Computed values

crystal & space group & system & theory & magnetic ions' share of the states at the poorer edge of that gap [%] \\
\hline
CrVO3 & R-3 & double counting: following, bands: r2scan, kelvin: 600 & r²SCAN+DMFT at 600 K & 70 \\
chromium titanium molybdenum oxide (CrTiMoO$_{6}$) & Cmmm & - & PBEsol+DMFT at 600 K & 0.00 \\
Al1 H2 Ni1 O4 & Pmc2$_{1}$ & double counting: following, kelvin: 600 & PBEsol+DMFT at 600 K & 0.00 \\